With HSE06, we obtain for Ba₂ZnAl in Imm2 a volume of the unit cell (8 atoms) of 266.0 Å³ and a volume per atom of 33.25 Å³. Calculations on AsGaSe2Te in Cm with rev-vdW-DF2 yield a volume of the unit cell (20 atoms) of 487.1 Å³. Calculations on As₂Te₂Se in R3̄m with r²SCAN+rVV10 yield a volume of the unit cell (hexagonal axes) of 400.1 Å³ and a number of atoms in the cell of 15. With PBEsol, we obtain for BeInAlSe4 in I-4 a volume of the unit cell of 330.5 Å³ and a number of atoms in the cell of 14. With PBEsol, we obtain for Fe2Sn3Pb in Fmm2 a volume of the unit cell of 452.0 Å³ and a number of formula units Z of 4. With r²SCAN+rVV10, we obtain for Ba₂AgSb₃ in Fmmm a volume of the unit cell of 1636 Å³ and a number of formula units Z of 8. Calculations on La₄Sb₂PN₂ in C2/m with r²SCAN+rVV10 yield a volume of the unit cell (Z = 2) of 527.8 Å³ and a volume per atom of 29.32 Å³. With SevenNet-l3i5 (machine-learned potential), we obtain for LaAgO₃ in Pm3̄m a volume of the unit cell (5 atoms) of 69.29 Å³ and a volume per atom of 13.86 Å³.